First-principles data

CHGNet 0.3.0 (machine-learned potential) run on hexagonal magnesium sulfide MgS [P63mc] finished: unit cell volume (16 atoms) = 369.2 Å³
CHGNet 0.3.0 (machine-learned potential) run on PdCoO2 delafossite finished: unit cell volume (hexagonal axes) = 129.2 Å³, number of formula units Z = 3
r²SCAN+D3(BJ) run on tetragonal Sc4ZrAg5 intermetallic [P4/mmm] finished: volume of the conventional unit cell (10 atoms) = 195.4 Å³
LDA run on rutile NbO2 finished: cell volume V = 68.65 Å³, number of atoms in the cell = 6, volume per atom = 11.44 Å³
MS-B86bl run on Sr2OTe [P4/nmm] finished: volume of the unit cell (Z = 2) = 226.3 Å³
r²SCAN+rVV10 run on LaRu2Si2 [I4/mmm] finished: unit cell volume = 176.9 Å³, number of atoms in the cell = 10, volume per atom = 17.69 Å³
r²SCAN run on Hf3N4 [Fd-3m] finished: cell volume V = 739.2 Å³, number of formula units Z = 8
PBEsol run on hexagonal La2O2S [P-3m1] finished: unit-cell volume = 96.10 Å³, number of atoms in the cell = 5
r²SCAN run on orthorhombic lanthanum nickel silicide La3Ni3Si7 [Amm2] finished: volume of the unit cell = 456.3 Å³, number of formula units Z = 2, volume per atom = 17.55 Å³
LDA run on tetragonal Ga5N2As3 [I-4m2] finished: volume of the conventional unit cell = 341.8 Å³, number of formula units Z = 2, volume per atom = 17.09 Å³
LDA run on monoclinic Sn4SSeTe2 [Pm] finished: volume of the unit cell (8 atoms) = 223.2 Å³, volume per atom = 27.90 Å³
r²SCAN+rVV10 run on triclinic C9H13Ga [P-1] finished: cell volume = 419.5 Å³, number of atoms in the cell = 46, volume per atom = 9.120 Å³